Calculated properties

1. monoclinic AuSbSe (space group C2/m): r2SCAN meta-GGA cell volume V (Z = 4) 310.8 Å³, volume per atom 25.90 Å³
2. Cs5CuO2Te (space group P4/mmm): GGA-PBEsol volume of the conventional unit cell 325.9 Å³, number of formula units Z 1
3. Li2Ba2BiSb (space group Imma): SevenNet-0 (machine-learned potential) unit cell volume (24 atoms) 762.8 Å³, volume per atom 31.78 Å³
4. orthorhombic Al$_{5}$InMn$_{3}$ (space group Amm2): r2SCAN meta-GGA unit cell volume 1138 Å³, number of atoms in the cell 72
5. cubic BeFe$_{2}$Si (space group Fm$\bar{3}$m): GGA-PBE unit cell volume 156.6 Å³, number of atoms in the cell 16
6. orthorhombic Cd$_{2}$HfO$_{4}$ (space group Cmmm): r2SCAN meta-GGA conventional cell volume 192.7 Å³, number of atoms in the cell 14
7. tetragonal AgCa$_{2}$NRh (space group P4/mmm): GGA-PBEsol unit cell volume 93.18 Å³, number of atoms in the cell 5
8. TiWN2 (space group R-3m): GGA-PBEsol unit cell volume (hexagonal axes) 116.2 Å³, number of atoms in the cell 12, volume per atom 9.683 Å³
9. Ba3Tm4O9 (space group R32): HSE06 hybrid DFT unit cell volume (hexagonal axes) 781.0 Å³, number of formula units Z 3
10. monoclinic Hf$_{2}$N$_{4}$TiZr (space group P2/m): GGA-PBEsol volume of the unit cell 88.38 Å³, number of atoms in the cell 8
11. tetragonal FeMn$_{2}$Pt$_{4}$Zr (space group I4/mmm): r2SCAN meta-GGA volume of the conventional unit cell 245.0 Å³, number of atoms in the cell 16, volume per atom 15.31 Å³
12. trigonal CCaGeO (space group P3m1): rSCAN unit cell volume (Z = 1) 68.29 Å³
13. Cu7Ga (space group Fm-3m): GGA-PBEsol volume of the conventional unit cell (Z = 4) 373.5 Å³
14. Ti2TaAl3 (space group P4/mmm): GGA-PBEsol conventional cell volume (Z = 1) 96.08 Å³, volume per atom 16.01 Å³
15. β-tin monoselenide (space group Cmcm): rev-vdW-DF2 volume of the unit cell 214.2 Å³, number of formula units Z 4
16. wurtzite cadmium sulphide: DFT-LDA volume of the unit cell (Z = 2) 96.25 Å³
17. monoclinic BrF$_{2}$NbO (space group Pc): r2SCAN+rVV10 unit cell volume (10 atoms) 189.0 Å³
18. rhombohedral C$_{3}$Ce$_{2}$Ta$_{2}$ (space group R$\bar{3}$m): r2SCAN meta-GGA cell volume (hexagonal axes, Z = 3) 323.8 Å³, volume per atom 15.42 Å³
19. triclinic Br$_{3}$Cr$_{2}$I$_{3}$ (space group P1): r2SCAN+rVV10 cell volume V 245.4 Å³, number of atoms in the cell 8
20. tetragonal In1 O1 S2 Y1 (space group P4/nmm, #129): OFR2 conventional cell volume (Z = 2) 188.8 Å³, volume per atom 18.88 Å³
21. chalcopyrite-type LiN$_{2}$P: optB88-vdW cell volume V 150.4 Å³, number of formula units Z 4
22. orthorhombic O$_{5}$Sb$_{2}$Sn$_{2}$ (space group Cmc2$_{1}$): r2SCAN+rVV10 unit-cell volume (Z = 16) 2205 Å³
23. tetragonal Au$_{3}$Zn (space group I4/mmm): r2SCAN meta-GGA unit cell volume 266.2 Å³, number of formula units Z 4
24. claudetite (arsenic(III) oxide) (space group P2$_{1}$/c): PET-OMat (a learned potential that was trained on PBE), at its own relaxed structure and not DFT's unit-cell volume 370.6 Å³, number of formula units Z 4
25. monoclinic RhS$_{4}$V (space group P2$_{1}$/c): r2SCAN+rVV10 volume of the unit cell (48 atoms) 806.4 Å³
26. Cs5AuO2S (space group P4/mmm): GGA-PBEsol unit-cell volume 320.2 Å³, number of formula units Z 1
27. hexagonal SSeSn (space group P6$_{3}$mc): PET-OMat-S+D3(BJ) (machine-learned potential) unit cell volume 145.1 Å³, number of formula units Z 2, volume per atom 24.18 Å³
28. trigonal potassium tellurite (K$_{2}$TeO$_{3}$) (space group P321): r2SCAN meta-GGA cell volume 242.9 Å³, number of formula units Z 2
29. hexagonal Ba$_{5}$Bi$_{3}$ (space group P6$_{3}$/mcm): r2SCAN+rVV10 volume of the unit cell 705.9 Å³, number of atoms in the cell 16
30. rhombohedral AlLiO$_{6}$Sn$_{2}$ (space group R3): rigid-ion Morse (force field) unit cell volume (hexagonal axes, Z = 3) 316.6 Å³, volume per atom 10.55 Å³
31. cubic Cu$_{2}$MnZn (space group F$\bar{4}$3m): r2SCAN meta-GGA cell volume V 203.5 Å³, number of formula units Z 4, volume per atom 12.72 Å³
32. Heusler Co$_{2}$FeGe: revPBE cell volume V (16 atoms) 192.3 Å³